Simulation summary

Within r2SCAN, Sr₂LaTaO₆ (strontium lanthanum tantalum oxide) (P-1) is found to have a formation energy of -3.4 eV per atom.

Al₂GaNiRh₂Ti₃ (Amm2) was studied in r2SCAN+rVV10, where its formation energy equals -0.8 eV per atom.

CaPd3Ge (P4mm) was studied in r2SCAN, where its formation energy equals -0.7 eV per atom.

intermetallic LaCo₃Zn₂ (P6/mmm) was studied in r2SCAN, where its formation energy equals -0.1 eV per atom.

Within r2SCAN+rVV10, TlCeAlS₄ (thallium cerium aluminum sulfide) (P2₁/m) is found to have a formation energy of -1.4 eV per atom.

Within r2SCAN+SOC, MgCd₂S₃ (magnesium cadmium sulfide) (Immm) (remark: doubtful: it includes the strain energy of another functional's geometry) is found to have a formation energy of -1.0 eV per atom.

Within r2SCAN+rVV10, RbPbScBr6 (P-31c) is found to have a formation energy of -1.6 eV per atom.

Within HSE06+D3(BJ), NbSn₂Te₆ (niobium tin telluride) (C2/m) (remark: doubtful: it includes the strain energy of another functional's geometry) is found to have a formation energy of -0.2 eV per atom.

Within r2SCAN+U, Mg₃₀MnTiO₃₂ (magnesium manganese titanium oxide) (P4/mmm) is found to have a formation energy of -3.0 eV per atom.

Within r2SCAN, Na₃TiIr₃S₈ (sodium titanium iridium sulfide) (R-3m) is found to have a formation energy of -0.9 eV per atom.

Within r2SCAN, Zr₄Y₂C₃N₃ (P-3m1) is found to have a formation energy of -1.5 eV per atom.

mullite-type Mn₂YO₅ was studied in r2SCAN, where its formation energy equals -2.7 eV per atom.

intermetallic FeCo₂Pb (Fm-3m) was studied in vdW-DF2 (remark: doubtful: it includes the strain energy of another functional's geometry), where its formation energy equals 0.6 eV per atom.

Within r2SCAN, Sr₅GaGe₂ (strontium gallium germanide) (I4/mcm) is found to have a formation energy of -0.6 eV per atom.

Within vdW-DF-cx, Hf3AgCu2 (P4/mmm) (remark: doubtful: it includes the strain energy of another functional's geometry) is found to have a formation energy of 0.0 eV per atom.

Pb₃Po₂I₂ (C2/m) was studied in r2SCAN+rVV10, where its formation energy equals -0.5 eV per atom.

Gd2S3-type Sc2O3 (Pnma) was studied in MACE-MPA-0 (machine-learned potential), where its formation energy equals -3.5 eV per atom. In the lab, Sc2O3 (Ia-3) shows a formation enthalpy of -1908 kJ/mol, or -3.9557 eV/atom.

Pb₃Mg₄S₆Se (R3m) was studied in r2SCAN, where its formation energy equals -1.1 eV per atom.

RbKHfCl₆ (rubidium potassium hafnium chloride) (I-4) was studied in LDA (remark: doubtful: it includes the strain energy of another functional's geometry), where its formation energy equals -2.2 eV per atom.

Within revPBE+D3, perovskite europium titanium oxide (Pm-3m) is found to have a formation energy of -3.1 eV per atom.

MnTa₂F₁₂ (manganese tantalum fluoride) (P-1) was studied in r2SCAN+U+rVV10, where its formation energy equals -3.4 eV per atom.

Within r2SCAN+rVV10, La₅PdSe₄ (lanthanum palladium selenide) (I4/mmm) is found to have a formation energy of -1.9 eV per atom.

Within r2SCAN, intermetallic NbFe₃ (Fm-3m) is found to have a formation energy of 0.0 eV per atom.

PbSiP₂ (I-42d) was studied in HSE06+D3, where its formation energy equals 0.0 eV per atom.

Within r2SCAN, intermetallic Fe₅Ni₄ (I4/mmm) is found to have a formation energy of -0.1 eV per atom.

intermetallic CaHfNbIr₂ (I-4m2) was studied in r2SCAN, where its formation energy equals -0.7 eV per atom.

HgCd2PuO6 (P1) was studied in r2SCAN+U, where its formation energy equals -1.6 eV per atom.

Within HSEsol, half-Heusler BiPtLu is found to have a formation energy of -1.2 eV per atom.

intermetallic Mg₅PdPt₆ (Immm) was studied in r2SCAN, where its formation energy equals -0.8 eV per atom.

Within RPA@r2SCAN, NbMoC₂ (niobium molybdenum carbide) (P-6m2) is found to have a formation energy of -0.2 eV per atom.

Within r2SCAN, Ruddlesden–Popper Zr₂Ba₃O₇ is found to have a formation energy of -3.5 eV per atom.

O-phase AlNbTi₂ was studied in r2SCAN, where its formation energy equals -0.3 eV per atom.